## Al5 Ti1 Y4 [P4/mmm]
r2SCAN results
cell volume V (Z = 1): 219.2 Å³
volume per atom: 21.92 Å³

## Bi1 Cs1 F6 K2 [R3]
PET-MAD-S 1.6 (machine-learned potential) results
unit cell volume (hexagonal axes, 30 atoms): 654.5 Å³

## F6 Li1 P1 [P42/mcm]
r2SCAN results
conventional cell volume: 166.2 Å³
number of formula units Z: 2

## Ga3Al2InN6 [P31m]
r2SCAN results
cell volume V: 139.5 Å³
number of formula units Z: 1

## rock-salt LaSb [Fm-3m]
PBEsol results
unit cell volume (Z = 4): 268.7 Å³

## Rb4BeAsP [R3m]
PET-MAD-S 1.6 (machine-learned potential) results
cell volume (hexagonal axes): 776.4 Å³
number of atoms in the cell: 21

## LiAgGe [P63/mmc]
PBE+D3(BJ) results
unit cell volume (Z = 2): 97.72 Å³

## Ag2 Bi1 K1 Na3 Sb1 [Pm]
PBEsol results
unit cell volume (8 atoms): 226.0 Å³

## Ag1 Ba1 S2 Se1 Y1 [Cmcm]
PET-OMAD-S (machine-learned potential) results
unit cell volume: 591.3 Å³
number of atoms in the cell: 24

## Pb1 S2 Se2 Sn7 Te4 [P1]
PBEsol results
unit-cell volume: 450.2 Å³
number of atoms in the cell: 16

## Ru1 Si3 Zr3 [C2/m]
r2SCAN results
conventional cell volume: 481.5 Å³
number of atoms in the cell: 28

## La1 Ni1 Ti2 [P4/mmm]
r2SCAN+rVV10 results
cell volume V: 74.15 Å³
number of atoms in the cell: 4

## CsErZnSe3 [Cmcm]
r2SCAN results
cell volume: 721.0 Å³
number of formula units Z: 4

## Hf1 N2 Ta1 [P-6m2]
PET-OMAD-S (machine-learned potential) results
unit cell volume (4 atoms): 43.41 Å³
volume per atom: 10.85 Å³

## Ti2WAl3 [Cmmm]
optB86b-vdW results
unit-cell volume (Z = 2): 187.1 Å³

## Cu4Cr3NiO8 [C2/m]
PBE+U results
conventional cell volume (Z = 2): 330.9 Å³